First-principles data

* bilayer Mn$_2$NiSe$_4$: r²SCAN+rVV10 shear stiffness 17.5 GPa/nm, gap between the layers' outermost nuclei 2.69 Å